AgAlS₄Zn₂ in I-42m; r²SCAN (remark: signs depend on the cell's orientation); r41^ion: 0.78 pm/V; r63^ion: 0.67 pm/V
Cd2Zn2TeSe3 in C2; r2SCAN and r2SCAN+rVV10 (remark: signs depend on the cell's orientation); r32^ion: 0.33 pm/V; r43^ion: 0.28 pm/V; r61^ion: -0.46 pm/V; r12^ion: -0.29 pm/V; r41^ion: 0.39 pm/V; r52^ion: 0.25 pm/V
B₆ClK₃O₁₀ in R3m; r²SCAN (remark: signs depend on the cell's orientation); r22^ion: -0.27 pm/V; r13^ion: 0.32 pm/V; r51^ion: 0.17 pm/V; r33^ion: 0.38 pm/V
CdBeSe2 in Pmc21; r²SCAN (remark: signs depend on the cell's orientation); r33^ion: -0.20 pm/V; r23^ion: 0.49 pm/V; r42^ion: 0.07 pm/V; r51^ion: 0.45 pm/V; r13^ion: -0.11 pm/V
MgS₃Zn₂ in Imm2; r²SCAN (remark: signs depend on the cell's orientation); r13^ion: 0.32 pm/V; r51^ion: 0.14 pm/V; r23^ion: -0.19 pm/V; r42^ion: -0.12 pm/V; r33^ion: -0.04 pm/V
B₂O₉S₂ in C2; r2SCAN and r2SCAN+rVV10 (remark: signs depend on the cell's orientation); r32^ion: 0.33 pm/V; r61^ion: -0.07 pm/V; r43^ion: 0.11 pm/V; r12^ion: 0.02 pm/V; r41^ion: -0.04 pm/V; r22^ion: -0.26 pm/V
CaGeTe₂ in Pm; r2SCAN and r2SCAN+rVV10 (remark: signs depend on the cell's orientation); r62^ion: -40.3 pm/V; r33^ion: 12.7 pm/V; r11^ion: -8.98 pm/V; r21^ion: -2.22 pm/V; r31^ion: 4.31 pm/V; r13^ion: -3.09 pm/V
Mg2Mo3O8 in P63mc; r2SCAN and r2SCAN+U (remark: signs depend on the cell's orientation); r51^ion: 1.93 pm/V; r13^ion: 0.77 pm/V; r33^ion: 1.40 pm/V
VCoGe in F-43m; r²SCAN (remark: signs depend on the cell's orientation); r41^ion: -0.85 pm/V
B₄LiNaO₇ in Fdd2; r²SCAN (remark: signs depend on the cell's orientation); r23^ion: 0.69 pm/V; r51^ion: 0.44 pm/V; r42^ion: 0.50 pm/V; r33^ion: -0.05 pm/V; r13^ion: 0.12 pm/V
Ga₂Mg₃S₆ in R3; r²SCAN (remark: signs depend on the cell's orientation); r11^ion: -0.39 pm/V; r13^ion: 0.13 pm/V; r51^ion: -0.03 pm/V; r33^ion: 0.24 pm/V; r41^ion: 0.13 pm/V; r22^ion: -0.09 pm/V
InTe₃Y in Ama2; r2SCAN and r2SCAN+rVV10 (remark: signs depend on the cell's orientation); r33^ion: 2.06 pm/V; r23^ion: -1.86 pm/V; r51^ion: -0.70 pm/V; r13^ion: 0.04 pm/V; r42^ion: -0.45 pm/V
CuPt-ordered AsGa₂P in R3m; r²SCAN (remark: signs depend on the cell's orientation); r33^ion: 0.78 pm/V; r22^ion: -0.56 pm/V; r13^ion: -0.39 pm/V; r51^ion: -0.40 pm/V
bulk Janus 2H-MoSSe; r2SCAN and r2SCAN+rVV10 (remark: signs depend on the cell's orientation); r33^ion: 0.46 pm/V; r51^ion: 0.04 pm/V; r13^ion: 0.06 pm/V
AsBrHg₃S₄ in P6₃mc; r²SCAN (remark: signs depend on the cell's orientation); r33^ion: 3.66 pm/V; r51^ion: -3.19 pm/V; r13^ion: 0.26 pm/V
Nb₃O₂₄P₆Sb in R3; r²SCAN (remark: signs depend on the cell's orientation); r33^ion: -2.35 pm/V; r22^ion: 0.15 pm/V; r41^ion: -1.04 pm/V; r11^ion: 0.59 pm/V; r13^ion: -0.92 pm/V; r51^ion: -0.64 pm/V
P₂Se₆Zr in R3; r2SCAN and r2SCAN+rVV10 (remark: signs depend on the cell's orientation); r22^ion: -2.11 pm/V; r33^ion: -0.15 pm/V; r41^ion: 0.35 pm/V; r11^ion: -0.10 pm/V; r51^ion: -0.01 pm/V; r13^ion: 0.02 pm/V
InLa₃O₆ in Cmc2₁; r²SCAN (remark: signs depend on the cell's orientation); r33^ion: 2.22 pm/V; r51^ion: -1.10 pm/V; r13^ion: -1.08 pm/V; r42^ion: -0.53 pm/V; r23^ion: -0.35 pm/V
BeCd₃S₄ in I-42m; r²SCAN (remark: signs depend on the cell's orientation); r41^ion: 0.87 pm/V; r63^ion: 0.86 pm/V
BaSc2O(BO3)2 in R32; r²SCAN (remark: signs depend on the cell's orientation); r11^ion: -1.15 pm/V; r41^ion: -0.03 pm/V
GaLi₃O₅Si in Pna2₁; r²SCAN (remark: signs depend on the cell's orientation); r33^ion: 1.34 pm/V; r42^ion: -0.47 pm/V; r23^ion: -0.28 pm/V; r51^ion: -0.35 pm/V; r13^ion: -0.20 pm/V
β-B₄O₇Sn; r²SCAN (remark: signs depend on the cell's orientation); r33^ion: 6.51 pm/V; r42^ion: 5.53 pm/V; r13^ion: 3.80 pm/V; r51^ion: 1.83 pm/V; r23^ion: 0.23 pm/V
BaNa₂O₆Si₂ in P2₁; r²SCAN (remark: signs depend on the cell's orientation); r32^ion: 0.53 pm/V; r12^ion: -0.30 pm/V; r52^ion: 0.30 pm/V; r61^ion: -0.15 pm/V; r43^ion: 0.20 pm/V; r22^ion: 0.00 pm/V
Ag₂BaGeS₄ in I-42m; r²SCAN (remark: signs depend on the cell's orientation); r41^ion: 1.68 pm/V; r63^ion: 1.37 pm/V
BaBi2F12 in P1; r2SCAN and r2SCAN+rVV10 (remark: signs depend on the cell's orientation); r33^ion: -3.62 pm/V; r13^ion: -3.28 pm/V; r23^ion: -2.53 pm/V; r12^ion: 2.58 pm/V; r11^ion: 2.16 pm/V; r51^ion: -1.37 pm/V
La₃O₆Sc in Cmc2₁; r²SCAN (remark: signs depend on the cell's orientation); r33^ion: 2.72 pm/V; r23^ion: -1.98 pm/V; r51^ion: -0.94 pm/V; r13^ion: -0.93 pm/V; r42^ion: -0.69 pm/V
NaI3O8 in P-4; r²SCAN (remark: signs depend on the cell's orientation); r41^ion: -15.4 pm/V; r51^ion: -5.74 pm/V; r63^ion: -2.17 pm/V; r13^ion: -1.73 pm/V
ZrTiSnO6 in P42nm; r²SCAN (remark: signs depend on the cell's orientation); r33^ion: -2.95 pm/V; r13^ion: -2.09 pm/V; r51^ion: -1.63 pm/V